## B$_2$SbP (space group No. 115)
DFT-PBE results
cell volume: 59.25 Å³
number of atoms in the cell: 4

## Hg$_{16}$Cd$_{15}$TcO$_{16}$Se$_{16}$ (space group No. 1)
DFT-r2SCAN results
cell volume (64 atoms): 1383 Å³

## LaIrGa$_5$ (space group No. 123)
PET-OMat-S (machine-learned potential) results
cell volume: 139.6 Å³
number of formula units Z: 1

## CsRbZn$_2$P$_2$ (space group No. 164)
DFT-r2SCAN results
cell volume: 163.2 Å³
number of formula units Z: 1